First-principles data

When orthorhombic Ta2Zr2CoN6 [Pmmn, orthorhombic] is calculated with DFT (r2SCAN), the E_f is -1.3 eV/atom.
When monoclinic C12H8Br2N2O2Os [Pc, monoclinic] is calculated with r²SCAN+rVV10, the first-neighbor distance r(H–C) is 1.08 Å, the first-neighbor distance r(C–O) is 1.15 Å, the first-neighbor distance r(N–C) is 1.34 Å, the first-neighbor distance r(Os–C) is 1.86 Å and the first-neighbor distance r(Os–Br) is 2.54 Å.
We ran DFT (r2SCAN) on monoclinic VSbSe4O12 [P2_1/c, monoclinic] and found that its average electron effective mass is 7.30 m₀.
When the (10-1) monoclinic BiCaO3 surface [P2_1/c, monoclinic] (O-terminated, with O and O beneath, from the bulk band edges) is calculated with DFT (r2SCAN), the conduction band minimum below the vacuum level is 4.0 eV.
When monoclinic Cd2K2TeSe2 [C2/m, monoclinic] is calculated with r²SCAN+rVV10 shifted to the HSE06 gap, the long-wavelength index of refraction is 2.30, the electronic dielectric constant is 5.27, the refractive index at 589 nm is 2.51, the birefringence Δn at long wavelengths is 0.295, the optical birefringence at 589 nm is 0.559 and the energy at which direct absorption first reaches 1 per micrometre is 2.20 eV.
When orthorhombic UNiKSe3 [Cmcm, orthorhombic] is calculated with r²SCAN+rVV10, the magnetisation μ0M is 0.077 T and the spin polarization P at the Fermi energy is 100 %.
We ran DFT (r2SCAN) on tetragonal Al7NiLa2 [I4_1md, tetragonal] and found that its width of the hyperbolic region is 0.00 eV and its average interband ε₂ between 800 and 2500 nm is 46.
When hexagonal TlHf2C [P6_3/mmc, hexagonal] is calculated with HSE06 + spin-orbit coupling, the electrical conductivity per relaxation time σ/τ of the undoped material at 300 K is 360 ×10¹⁸ per Ω m s, the electrical conductivity per relaxation time σ/τ of the undoped material at 600 K is 360 ×10¹⁸ per Ω m s and the electrical conductivity per relaxation time σ/τ of the undoped material at 900 K is 370 ×10¹⁸ per Ω m s.
We ran DFT (r2SCAN) on orthorhombic AlHgSr [Imm2, orthorhombic] and found that its first-neighbor distance r(Hg–Al) is 2.80 Å, its first-neighbor distance r(Sr–Al) is 3.29 Å and its first-neighbor distance r(Sr–Hg) is 3.32 Å.
When a film of tetragonal GeO2(100) on orthorhombic SnS(100) is calculated with r²SCAN+rVV10 with HSE06 band edges, the valence band offset ΔEv (positive if lower in SnS) is -3.55 eV and the conduction band offset ΔEc (positive if lower in SnS) is -1.03 eV.
We ran DFT (r2SCAN) on the (101) monoclinic ordered Hg0.2Cd0.8O surface [C2/m, monoclinic] (HgCd4O5-terminated, with HgCd4O5 beneath) and found that its scalar surface stress ½ Tr f (positive if tensile) is 3.1 N/m.
We ran DFT (PBEsol) on rhombohedral La2CdSiO6 [R-3, rhombohedral] and found that its ε(0) is 27.
When tetragonal TaCu2LaBa2O8 [P4/mmm, tetragonal] is calculated with r²SCAN and HSE06, the wavenumber ν̃ of the most intense IR line is 137 1/cm, the IIR of the strongest band is 4359 km/mol, the sum of IR intensities is 14757 km/mol and the wavenumber of the highest-lying longitudinal polar phonon is 701 1/cm.
We ran DFT (r2SCAN) on La5Mg3 [Cmmm] and found that its E_f is 0.0 eV/atom.
When the Pb_In defect in orthorhombic In2Cu3Pd3 [Pmmm, orthorhombic] (substituted fraction x = 1/8) is calculated with BEEF-vdW, the electronic DOS in a window of about ±0.4 eV centered on the Fermi energy is 0.360 states/eV per atom.
When L21 Co2FeAl(100) grown on orthorhombic SrSnO3(010) is calculated with r²SCAN+rVV10, the minimum distance across the interface d_min is 1.91 Å and the interfacial dipole shift is 0.15 eV.
When trigonal Nb2MnS4Se2 [P3m1, trigonal] (ferromagnetic (10-10) sheets with alternating magnetization) is calculated with hybrid DFT (HSE06), the electronic DOS in a window of about ±0.4 eV centered on the Fermi energy is 0.268 states/eV per atom and the maximum spin magnetic moment on a single atom is 3.603 μB.
We ran DFT (r2SCAN) on In2AlP3 [I-4m2] and found that its refractive index for light polarized perpendicular to the c axis is 2.951 and its refractive index for polarisation parallel to the c-axis is 2.961.
We ran DFT (r2SCAN) on orthorhombic Zn8Pd3La3 [Immm, orthorhombic] and found that its real part of the dielectric function at 633 nm is -5.4 and its imaginary part of the dielectric function at 633 nm is 17.
When FeB-type ZrGe(010) grown on pyrochlore Bi2Ru2O7(110) is calculated with r²SCAN+rVV10, the ideal work of separation (W_sep) is 3.03 J/m2, the minimum distance across the interface d_min is 1.98 Å and the contact potential difference is -0.785 eV.
We ran DFT (r2SCAN) on cubic Ca4Cs3F12 [Im-3m, cubic] and found that its imaginary part of the interband dielectric function at 3 eV is 0.00 and its imaginary part of the interband dielectric function at 5 eV is 0.00.
When the F_S defect in tetragonal ordered CdTe0.5Se0.25S0.25 [I-42m, tetragonal] is calculated with r²SCAN+rVV10 with HSE06 band edges, the transition level (+/-) above Ev is 1.22 eV and the transition level (+/-) below Ec is 0.16 eV.
When hexagonal Al3Zn2La [P6/mmm, hexagonal] is calculated with DFT (r2SCAN), the small-sphere absorption in water over the 400–700 nm range is 12 μm²/μm³ and the small-sphere absorption in water over the 700–1350 nm range is 3.8 μm²/μm³.
When the H_i defect in cubic lead diselenide [Pa-3, cubic] (growth conditions most conducive to defect formation) is calculated with r²SCAN+rVV10 with HSE06 band edges, the energy of formation for net charge 0 with the electron chemical potential at the VBM is 0.65 eV and the energy of formation for net charge -1 with the electron chemical potential at the VBM is 0.65 eV.